[r2SCAN] YRuO4 (Pc): cell volume V = 144.1 Å³, number of formula units Z = 2
[PBEsol] Mn2 Ta1 Ti3 (P4/mmm, no. 123): cell volume V = 84.97 Å³, number of atoms in the cell = 6
[r2SCAN] L12 scandium trialuminide: cell volume V = 68.18 Å³, number of formula units Z = 1
[HSE06] Al6 Cu3 Li3 S13 Se1 Zn2 (P1, no. 1): cell volume V = 544.0 Å³, number of atoms in the cell = 28
[SevenNet-l3i5 (machine-learned potential)] Mo3Co3Pt2 (Pmm2): cell volume V = 112.8 Å³, number of atoms in the cell = 8
[r2SCAN+rVV10] F2 H2 Sn1 (P21, no. 4): cell volume V = 142.1 Å³, number of atoms in the cell = 10
[SevenNet-0 (machine-learned potential)] Fe2 Ni1 Pt2 V1 (I4mm, no. 107): cell volume V = 315.2 Å³, number of formula units Z = 4, volume per atom = 13.13 Å³
[r2SCAN] B2 La1 Ru3 (P6/mmm, no. 191): cell volume V (Z = 1) = 81.54 Å³
[MACE-MPA-0 (machine-learned potential)] I1 K2 O6 Y1 (Fm-3m, no. 225): cell volume V = 584.2 Å³, number of formula units Z = 4, volume per atom = 14.61 Å³
[r2SCAN] VP (vanadium phosphide) (I41md, no. 109): cell volume V (Z = 4) = 105.4 Å³
[HSE06] GeS2 (germanium disulfide) (I-42d, no. 122): cell volume V = 296.1 Å³, number of atoms in the cell = 12, volume per atom = 24.67 Å³
[r2SCAN+rVV10] α-Ga2O3 (R-3c): cell volume V (hexagonal axes, Z = 6) = 287.4 Å³, volume per atom = 9.580 Å³
[PBE] Ir1 Ru1 Si2 (P21, no. 4): cell volume V = 108.2 Å³, number of atoms in the cell = 8
[r2SCAN] Hf3Nb3Ru4Ir2 (P4/mmm): cell volume V = 197.7 Å³, number of formula units Z = 1
[r2SCAN] HfMn3Ga8 (P3m1): cell volume V = 194.5 Å³, number of atoms in the cell = 12
[PBEsol] Ge1 O8 Si1 Zr2 (P2/m, no. 10): cell volume V (12 atoms) = 128.6 Å³
[rev-vdW-DF2] S1 Se3 Ti2 (P-1, no. 2): cell volume V = 264.9 Å³, number of formula units Z = 2
[SevenNet-l3i5 (machine-learned potential)] Ta4NbBi (Amm2) (remark: doubtful: it relaxed to a cell whose proportions differ from the given one's by over 8%): cell volume V = 230.8 Å³, number of atoms in the cell = 12
[r2SCAN] Cu2 Ge1 Zr1 (Cmcm, no. 63): cell volume V = 241.6 Å³, number of formula units Z = 4, volume per atom = 15.10 Å³
[PBEsol] CuGaS2 (Ama2): cell volume V (Z = 8) = 587.8 Å³, volume per atom = 18.37 Å³
[PBE] H4 K2 N1 P1 (Pm, no. 6): cell volume V (Z = 1) = 151.3 Å³
[PBEsol] O1 Se3 Te1 (P1, no. 1): cell volume V = 239.1 Å³, number of atoms in the cell = 10
[PBEsol] RbLuS2 (P63/mmc): cell volume V = 201.7 Å³, number of formula units Z = 2
[r2SCAN] Pt3 Tm1 (Pm-3m, no. 221): cell volume V (Z = 1) = 66.84 Å³
[PBE] B2 ScAg: cell volume V = 40.60 Å³, number of formula units Z = 1, volume per atom = 20.30 Å³
[PBEsol] Ge1 Mo1 Si3 W1 (Amm2, no. 38): cell volume V (12 atoms) = 165.0 Å³
[optB86b-vdW] Al1 C1 Y1 (Cmcm, no. 63): cell volume V (Z = 4) = 212.4 Å³
[PBEsol] c-sodium thioantimonate: cell volume V = 359.7 Å³, number of atoms in the cell = 16
[r2SCAN] B1 Hg2 (P-3m1, no. 164): cell volume V = 114.2 Å³, number of formula units Z = 2
[BEEF-vdW] matlockite-type lead fluorobromide: cell volume V = 152.2 Å³, number of atoms in the cell = 6
[revPBE] Al2 Ga1 Lu1 O6 (R3, no. 146): cell volume V (hexagonal axes, 30 atoms) = 316.1 Å³
[r2SCAN+rVV10] Ca2 N2 Pt1 (I4/mmm, no. 139): cell volume V (10 atoms) = 158.5 Å³, volume per atom = 15.85 Å³